DFT results

* LaF3 (P63/mmc, No. 194), +2% [0001] uniaxial strain: GGA-PBEsol median energy of optical excitations 11.22 eV, energy difference ΔE with respect to the unstrained lattice 3.160 meV/atom, stress along the uniaxial loading direction (positive for tension) 4.141 GPa
* AlP3N3Cl9 (Pmn21, No. 31): r2SCAN+rVV10 ΔE_hull 16 meV/atom, cohesive energy of the solid 3.57 eV atom⁻¹, ρ_calc 2.14 g/cm³